Simulation summary

According to r²SCAN, Co₂Zn [Cmcm] has a largest atomic magnetic moment of 1.86 μ_B, a saturation magnetization of 1.17 T, a magnitude of the spin polarization at the Fermi level of 67 % and a FM stabilisation energy against the most favourable competing order of 64 meV per magnetic atom.
According to r²SCAN, MnWN₂ [Pbcm] has a conduction-band effective mass of 0.88 mₑ.
According to r²SCAN, Ba₂Y₂O₅ [Ima2] has a crystal density of 5.29 g/cm³, an energy relative to competing phases of 53 meV/atom and a cohesive energy (E_coh) of 6.30 eV per atom.
According to r2SCAN with HSE06 band edges, an iron interstitial (Feᵢ) in alpha-Ge (in the growth that favours it most) (remark: further charges may be stable) has a formation energy ΔE_f with the Fermi level at the center of the bandgap of 2.65 eV.
At the r²SCAN level, WPt₉In₂ [P4/mmm] shows a mean W Bader volume of 12.5 Å³, a mean Pt Bader volume of 16.9 Å³ and a mean In Bader volume of 13.0 Å³.
At the HSE06 + spin-orbit coupling level, conduction-band electrons in Ag₂InBSe₄ [I-4] shows a (PF/τ)_max (300 K) of 1.4 ×10¹⁰ W/(m K² s), a (PF/τ)_max (600 K) of 3.9 ×10¹⁰ W/(m K² s) and a (PF/τ)_max (900 K) of 6.9 ×10¹⁰ W/(m K² s).
According to r²SCAN, β-GaN has a relative permittivity ε_r (electronic contribution, averaged over directions) of 5.505, a n_avg (long-wavelength limit, mean over directions) of 2.346 and an optical birefringence (extraordinary minus ordinary) of 0.000. Experiment gives GaN (F-43m) an electronic permittivity of 5.35 (zinc blende, single crystal, 300 K) and a refractive index of 2.3 (zinc blende, infrared).
At the r²SCAN level, Sr₂CuWO₆ [I4/mmm] shows a size of the spin moment per copper atom with spin-orbit interaction included of 0.72 μ_B and a total spin moment M_spin with spin–orbit coupling (SOC) of 1.00 μB per formula unit.